Computed values

Hf2NiCu3Al2 (P3m1)
functional: DFT-r2SCAN
E_hull: 17 meV/atom
cohesive energy (E_coh): 4.97 eV/atom
DOS at the Fermi level: 0.34 per eV per atom
band-structure Sommerfeld coefficient γ_band: 6.40 mJ/(mol K²)
crystallographic density Dx: 9.29 g/cc
formation energy with SOC: -0.439 eV/atom

rocksalt hafnium nitride (HfN) (Fm-3m)
functional: DFT-r2SCAN
E_hull: 39 meV/atom
cohesive energy (E_coh): 7.45 eV/atom
DOS at the Fermi level: 0.30 per eV per atom
band-structure Sommerfeld coefficient γ_band: 1.40 mJ/(mol K²)
crystallographic density Dx: 13.8 g/cc
formation energy with SOC: -1.873 eV/atom
experiment: cohesive energy = 7.57 eV per atom (cubic, atomization energy from thermochemical data at 298 K), Sommerfeld coefficient = 2.72 mJ/(mol K²) (nearly stoichiometric composition), density = 13.84 g/cm³ (fcc, theoretical density), formation enthalpy = -88.2 kcal/mol (B1, 298 K)

BaAg2In6 (P4/mmm)
functional: DFT-r2SCAN
E_hull: 116 meV/atom
cohesive energy (E_coh): 2.66 eV/atom
DOS at the Fermi level: 0.33 per eV per atom
band-structure Sommerfeld coefficient γ_band: 7.02 mJ/(mol K²)
crystallographic density Dx: 7.23 g/cc

ordered Hf0.5Ti1.5Ni (Cmcm)
functional: DFT-r2SCAN
E_hull: 35 meV/atom
cohesive energy (E_coh): 5.22 eV/atom
DOS at the Fermi level: 0.88 per eV per atom
band-structure Sommerfeld coefficient γ_band: 6.21 mJ/(mol K²)
crystallographic density Dx: 7.84 g/cc
formation energy with SOC: -0.274 eV/atom

LaAu3In7 (R-3c)
functional: DFT-r2SCAN
E_hull: 12 meV/atom
cohesive energy (E_coh): 3.26 eV/atom
DOS at the Fermi level: 0.24 per eV per atom
band-structure Sommerfeld coefficient γ_band: 6.3 mJ/(mol K²)
crystallographic density Dx: 9.91 g/cc
formation energy with SOC: -0.457 eV/atom

Hf2PtAu3 (P4mm)
functional: DFT-r2SCAN
E_hull: 0.0 meV/atom
cohesive energy (E_coh): 5.59 eV/atom
DOS at the Fermi level: 0.23 per eV per atom
band-structure Sommerfeld coefficient γ_band: 3.24 mJ/(mol K²)
crystallographic density Dx: 17.57 g/cc
formation energy with SOC: -0.830 eV/atom

TbPd2Si (Pnma)
functional: DFT-r2SCAN
E_hull: 0.0 meV/atom
DOS at the Fermi level: 0.35 per eV per atom
band-structure Sommerfeld coefficient γ_band: 3.32 mJ/(mol K²)
crystallographic density Dx: 9.46 g/cc

BaYbCdSbP (Cmc21)
functional: r2SCAN+rVV10
E_hull: 44 meV/atom
cohesive energy (E_coh): 3.51 eV/atom
DOS at the Fermi level: 0.18 per eV per atom
band-structure Sommerfeld coefficient γ_band: 2.15 mJ/(mol K²)
crystallographic density Dx: 6.61 g/cc
formation energy with SOC: -1.078 eV/atom